Calculated properties

crystal, space group, method, remark, result
2H-vanadium disulfide, P6_3/mmc, r²SCAN+rVV10, -, exfoliation energy 21.7 meV Å⁻²; exfoliation energy per unit area without the van der Waals term 4.11 meV Å⁻²
non-crystalline 93.6TiO2-6.4Ta2O5 (mol%), -, r²SCAN+rVV10, a learned potential made the glass; this method failed its lab check; its conductivities tend to be low, harmonic Allen-Feldman heat conductivity at 300 K 1.08 W m-1 K-1; α(300 K) 0.414 mm²/s
tetragonal Ca2Pd3PtGa4, P-4m2, DFT-r2SCAN, -, electric field gradient Vzz at Ca 0.93 ×10²¹ V/m²; η of the EFG at Ca 0.17; absolute value of eQV_zz/h at the calcium nucleus 0.921 MHz; position of the highest-frequency peak in the calcium NQR spectrum 0.197 MHz
tetragonal Ba2HfTe2S2, I4/mmm, r²SCAN+rVV10, -, vibrational free energy F_vib at T = 50 K 23 meV atom⁻¹; vibrational free energy F_vib at T = 100 K 16 meV atom⁻¹; vibrational free energy F_vib at T = 200 K -11 meV atom⁻¹; vibrational free energy F_vib at T = 298 K -49 meV atom⁻¹; vibrational free energy F_vib at T = 600 K -211 meV atom⁻¹; vibrational free energy F_vib at T = 1000 K -484 meV atom⁻¹
Zr4PtAl, I422, DFT-r2SCAN, -, average Bader charge of Zr 0.79 e; average Bader charge of Pt -2.63 e; average Bader charge of Al -0.54 e
Ba3RuO6, P21/c, DFT-r2SCAN, -, mean atomic volume 16.7 Å³ per atom
monoclinic Sc3IrSi3, C2/m, DFT-r2SCAN, -, heat of formation -1.00 eV atom⁻¹
monoclinic vanadyl arsenate (VO(AsO4)), Cc, DFT-r2SCAN, -, energy separation between the two highest valence bands 0.14 eV
rhombohedral ScHf2NbCo8, R3m, DFT-r2SCAN, -, ρ × λ (worst axis) 19.4 ×10⁻¹⁶ Ω m²; current spin polarization 29 %
hexagonal NaInSbH, P6_3mc, DFT-HSE06, -, theoretical VBM–CBM gap 1.49 eV
monoclinic Hf2Ti2C3, C2/m, DFT-r2SCAN, -, shear elastic modulus 151 GPa; Young's modulus 359 GPa
tetragonal Ca2Sc2Si2O, I4/mmm, DFT-r2SCAN, without LO-TO splitting, highest Γ-point phonon frequency 446 cm⁻¹